Al4InLi3Te8 in #81 was studied in DFT (r2SCAN), where its unit cell volume (Z = 1) equals 520.6 Å³.
Within optB88-vdW, AlCu2Ta in #225 is found to have a unit cell volume (16 atoms) of 229.3 Å³.
Within hybrid DFT (HSE06), Cu2LuYTe4 in #10 is found to have a unit cell volume of 225.3 Å³ and a number of formula units Z of 1.
Zn2SeTe in #160 was studied in r2SCAN+rVV10, where its unit cell volume (hexagonal axes) equals 605.4 Å³, its number of formula units Z equals 6 and its volume per atom equals 25.23 Å³.
Within hybrid DFT (HSE06), Pt4MnNb5 in #123 is found to have a unit cell volume of 157.1 Å³ and a number of atoms in the cell of 10.
Within hybrid DFT (HSE06), Ca6Si2SO in #12 is found to have a unit cell volume of 487.1 Å³, a number of atoms in the cell of 20 and a volume per atom of 24.35 Å³.
Within DFT (r2SCAN), Ti3Tc2Zn in P4/mmm is found to have a unit cell volume of 90.48 Å³ and a number of formula units Z of 1.
Within DFT (PBEsol), KAg2SbSe4 in I-42m is found to have a unit cell volume of 449.9 Å³, a number of atoms in the cell of 16 and a volume per atom of 28.12 Å³.
Mn5Ni4F18 in #150 was studied in r2SCAN+U, where its unit cell volume (Z = 1) equals 324.8 Å³.
BeRh2H2 in #139 was studied in DFT (PBE), where its unit cell volume (Z = 2) equals 84.10 Å³.
TaNO in I41md was studied in DFT (r2SCAN), where its unit cell volume equals 156.9 Å³, its number of formula units Z equals 4 and its volume per atom equals 13.08 Å³.
CoNiS4 in #14 was studied in DFT (r2SCAN), where its unit cell volume equals 176.4 Å³, its number of atoms in the cell equals 12 and its volume per atom equals 14.70 Å³.
Co2Y2O3S3 in #115 was studied in MACE-MPA-0 (machine-learned potential), where its unit cell volume equals 160.7 Å³, its number of atoms in the cell equals 10 and its volume per atom equals 16.07 Å³.
Within DFT (PBEsol), In2CO in #122 is found to have a unit cell volume of 260.0 Å³, a number of atoms in the cell of 16 and a volume per atom of 16.25 Å³.
Within DFT (r2SCAN), In3Zr10Sb3 in #189 is found to have a unit cell volume (Z = 1) of 362.9 Å³.
Within DFT (r2SCAN), RuTaB in #51 is found to have a unit cell volume (18 atoms) of 217.6 Å³ and a volume per atom of 12.09 Å³.